PET-OMat-S (machine-learned potential) run on BaAg2S2 in P-3m1 finished: unit-cell volume (Z = 1) = 122.9 Å³, volume per atom = 24.58 Å³
SevenNet-0 (machine-learned potential) run on Pt3Ni3Fe4V2 in I4/mmm, No. 139 finished: unit-cell volume = 301.4 Å³, number of formula units Z = 2, volume per atom = 12.56 Å³
r2SCAN run on TiHf2N2 in C2/m, No. 12 finished: unit-cell volume (Z = 4) = 260.4 Å³, volume per atom = 13.02 Å³
PET-OMat-S (machine-learned potential) run on SnSiO4 in Cmmm finished: unit-cell volume = 122.6 Å³, number of formula units Z = 2
r2SCAN+U run on CeTl2LiBr6 in P21/c, No. 14 finished: unit-cell volume (Z = 2) = 657.4 Å³
r2SCAN+rVV10 run on AuBiNa2Cl6 in P1, No. 1 finished: unit-cell volume = 264.9 Å³, number of atoms in the cell = 10
PBE run on LuBaNaCl6 in P-31c, No. 163 finished: unit-cell volume (18 atoms) = 568.4 Å³
PBEsol run on GaNiV4 in Cmmm, No. 65 finished: unit-cell volume (Z = 2) = 153.9 Å³, volume per atom = 12.83 Å³
r2SCAN+rVV10 run on InPt2Ba2 in C2/c, No. 15 finished: unit-cell volume (Z = 4) = 542.8 Å³
r2SCAN+D3(BJ)-ATM run on Al2InP2N in P3m1, No. 156 finished: unit-cell volume = 110.5 Å³, number of atoms in the cell = 6, volume per atom = 18.42 Å³
PET-OMAD-S (machine-learned potential) run on SnCa2SiP4 in I-4, No. 82 finished: unit-cell volume = 373.1 Å³, number of atoms in the cell = 16, volume per atom = 23.32 Å³
PET-OMat-S (machine-learned potential) run on Mg2BaGe2 in I4/mmm, No. 139 finished: unit-cell volume (10 atoms) = 251.8 Å³
PET-OMat-S (machine-learned potential) run on RhNiAl2 in C2/m finished: unit-cell volume = 107.8 Å³, number of formula units Z = 2, volume per atom = 13.47 Å³
r2SCAN run on GaAgPd2 in P4/mmm, No. 123 finished: unit-cell volume (Z = 1) = 60.81 Å³
rev-vdW-DF2 run on β-Ge3N4 in P63/m finished: unit-cell volume (Z = 2) = 179.3 Å³, volume per atom = 12.80 Å³
SevenNet-l3i5 (machine-learned potential) run on cubic antiperovskite Sr3GeO in Pm-3m finished: unit-cell volume = 131.2 Å³, number of formula units Z = 1